At the r²SCAN level, CuIr$_{2}$Mg$_{3}$Y$_{3}$ (P-62m, hexagonal) shows an interband contribution to ε$_{2}$ at 0.5 eV of 88, an interband contribution to ε$_{2}$ at 0.75 eV of 50, an interband contribution to ε$_{2}$ at 1 eV of 42, an interband contribution to ε$_{2}$ at 1.25 eV of 37, an interband contribution to ε$_{2}$ at 1.5 eV of 24 and an interband contribution to ε$_{2}$ at 2 eV of 18.
According to r²SCAN, Sc$_{8}$GeP$_{3}$Te$_{4}$ (R-3m, rhombohedral) has an interband contribution to ε$_{2}$ at 0.5 eV of 2.0, an interband contribution to ε$_{2}$ at 0.75 eV of 1.4, an interband contribution to ε$_{2}$ at 1 eV of 2.9, an interband contribution to ε$_{2}$ at 1.25 eV of 5.4, an interband contribution to ε$_{2}$ at 1.5 eV of 11 and an interband contribution to ε$_{2}$ at 2 eV of 11.
At the r²SCAN level, Rh$_{3}$SrGe$_{2}$ (Imma, orthorhombic) shows an interband contribution to ε$_{2}$ at 3 eV of 8.5 and an interband contribution to ε$_{2}$ at 5 eV of 6.5.
At the r²SCAN+rVV10 level, Y$_{6}$Sb$_{2}$PTe$_{3}$ (C2/m, monoclinic) shows an interband contribution to ε$_{2}$ at 3 eV of 7.6 and an interband contribution to ε$_{2}$ at 5 eV of 10.
At the r²SCAN level, Fe3Al2Si (P63/mmc) shows an interband contribution to ε$_{2}$ at 3 eV of 16 and an interband contribution to ε$_{2}$ at 5 eV of 14.
At the r²SCAN level, Pd$_{2}$YCaSi$_{4}$ (Amm2, orthorhombic) shows an interband contribution to ε$_{2}$ at 0.5 eV of 43, an interband contribution to ε$_{2}$ at 0.75 eV of 38, an interband contribution to ε$_{2}$ at 1 eV of 22, an interband contribution to ε$_{2}$ at 1.25 eV of 14, an interband contribution to ε$_{2}$ at 1.5 eV of 13 and an interband contribution to ε$_{2}$ at 2 eV of 12.
At the r²SCAN level, TaZr$_{2}$C$_{3}$ (Pnma, orthorhombic) shows an interband contribution to ε$_{2}$ at 3 eV of 12 and an interband contribution to ε$_{2}$ at 5 eV of 12.
At the r²SCAN level, NiWSrP$_{2}$ (I-4m2, tetragonal) shows an interband contribution to ε$_{2}$ at 0.5 eV of 15, an interband contribution to ε$_{2}$ at 0.75 eV of 19, an interband contribution to ε$_{2}$ at 1 eV of 26, an interband contribution to ε$_{2}$ at 1.25 eV of 16, an interband contribution to ε$_{2}$ at 1.5 eV of 13 and an interband contribution to ε$_{2}$ at 2 eV of 15.
According to r²SCAN+rVV10, Tl$_{4}$Hg$_{3}$O$_{2}$ (C2/m, monoclinic) has an interband contribution to ε$_{2}$ at 3 eV of 13 and an interband contribution to ε$_{2}$ at 5 eV of 5.4.
According to r²SCAN, DyZnAl (P63/mmc) has an interband contribution to ε$_{2}$ at 0.5 eV of 32, an interband contribution to ε$_{2}$ at 0.75 eV of 13, an interband contribution to ε$_{2}$ at 1 eV of 15, an interband contribution to ε$_{2}$ at 1.25 eV of 29, an interband contribution to ε$_{2}$ at 1.5 eV of 21 and an interband contribution to ε$_{2}$ at 2 eV of 11.
According to r²SCAN, NiRh2Sn4 (C2/m) has an interband contribution to ε$_{2}$ at 0.5 eV of 47, an interband contribution to ε$_{2}$ at 0.75 eV of 45, an interband contribution to ε$_{2}$ at 1 eV of 39, an interband contribution to ε$_{2}$ at 1.25 eV of 37, an interband contribution to ε$_{2}$ at 1.5 eV of 25 and an interband contribution to ε$_{2}$ at 2 eV of 19.
According to r²SCAN, TmPtAs (P63/mmc) has an interband contribution to ε$_{2}$ at 3 eV of 13 and an interband contribution to ε$_{2}$ at 5 eV of 8.8.
At the r²SCAN level, Ni$_{3}$Zr$_{4}$As$_{8}$ (P-4m2, tetragonal) shows an interband contribution to ε$_{2}$ at 0.5 eV of 73, an interband contribution to ε$_{2}$ at 0.75 eV of 50, an interband contribution to ε$_{2}$ at 1 eV of 43, an interband contribution to ε$_{2}$ at 1.25 eV of 38, an interband contribution to ε$_{2}$ at 1.5 eV of 30 and an interband contribution to ε$_{2}$ at 2 eV of 21.
At the r²SCAN+rVV10 level, Bi$_{8}$AuPt$_{3}$ (R-3, rhombohedral) shows an interband contribution to ε$_{2}$ at 3 eV of 15 and an interband contribution to ε$_{2}$ at 5 eV of 6.4.
At the r²SCAN level, Rh$_{4}$NbZr$_{5}$ (P4/mmm, tetragonal) shows an interband contribution to ε$_{2}$ at 0.5 eV of 90, an interband contribution to ε$_{2}$ at 0.75 eV of 63, an interband contribution to ε$_{2}$ at 1 eV of 42, an interband contribution to ε$_{2}$ at 1.25 eV of 31, an interband contribution to ε$_{2}$ at 1.5 eV of 26 and an interband contribution to ε$_{2}$ at 2 eV of 16.
At the r²SCAN level, Au$_{4}$CuMg$_{2}$Ca (R-3m, rhombohedral) shows an interband contribution to ε$_{2}$ at 0.5 eV of 67, an interband contribution to ε$_{2}$ at 0.75 eV of 50, an interband contribution to ε$_{2}$ at 1 eV of 55, an interband contribution to ε$_{2}$ at 1.25 eV of 41, an interband contribution to ε$_{2}$ at 1.5 eV of 23 and an interband contribution to ε$_{2}$ at 2 eV of 13.
According to r²SCAN, YMgGa3 (Cmcm) has an interband contribution to ε$_{2}$ at 3 eV of 21 and an interband contribution to ε$_{2}$ at 5 eV of 7.8.
According to r²SCAN, FeRh2Zn (P4/mmm) has an interband contribution to ε$_{2}$ at 0.5 eV of 11, an interband contribution to ε$_{2}$ at 0.75 eV of 10, an interband contribution to ε$_{2}$ at 1 eV of 20, an interband contribution to ε$_{2}$ at 1.25 eV of 26, an interband contribution to ε$_{2}$ at 1.5 eV of 30 and an interband contribution to ε$_{2}$ at 2 eV of 26.
At the r²SCAN level, Au$_{2}$Ag$_{3}$Ge (Imma, orthorhombic) shows an interband contribution to ε$_{2}$ at 0.5 eV of 73, an interband contribution to ε$_{2}$ at 0.75 eV of 44, an interband contribution to ε$_{2}$ at 1 eV of 33, an interband contribution to ε$_{2}$ at 1.25 eV of 27, an interband contribution to ε$_{2}$ at 1.5 eV of 22 and an interband contribution to ε$_{2}$ at 2 eV of 17.
At the r²SCAN level, ordered CaHf$_{0.5}$Zr$_{0.5}$As$_{2}$ (P2/m, monoclinic) shows an interband contribution to ε$_{2}$ at 0.5 eV of 2.1, an interband contribution to ε$_{2}$ at 0.75 eV of 0.61, an interband contribution to ε$_{2}$ at 1 eV of 4.7, an interband contribution to ε$_{2}$ at 1.25 eV of 21, an interband contribution to ε$_{2}$ at 1.5 eV of 21 and an interband contribution to ε$_{2}$ at 2 eV of 16.
According to r²SCAN, Rh$_{4}$SrB (P6/mmm, hexagonal) has an interband contribution to ε$_{2}$ at 3 eV of 12 and an interband contribution to ε$_{2}$ at 5 eV of 5.7.
At the r²SCAN level, ZrGeTe (P4/nmm) shows an interband contribution to ε$_{2}$ at 0.5 eV of 36, an interband contribution to ε$_{2}$ at 0.75 eV of 9.7, an interband contribution to ε$_{2}$ at 1 eV of 5.7, an interband contribution to ε$_{2}$ at 1.25 eV of 7.3, an interband contribution to ε$_{2}$ at 1.5 eV of 7.5 and an interband contribution to ε$_{2}$ at 2 eV of 9.3.
According to r²SCAN, Y5Ag2Ga2 (Cmce) has an interband contribution to ε$_{2}$ at 3 eV of 8.6 and an interband contribution to ε$_{2}$ at 5 eV of 6.9.
At the r²SCAN level, Nd2RhSi3 (P6/mmm) shows an interband contribution to ε$_{2}$ at 0.5 eV of 44, an interband contribution to ε$_{2}$ at 0.75 eV of 25, an interband contribution to ε$_{2}$ at 1 eV of 23, an interband contribution to ε$_{2}$ at 1.25 eV of 17, an interband contribution to ε$_{2}$ at 1.5 eV of 17 and an interband contribution to ε$_{2}$ at 2 eV of 17.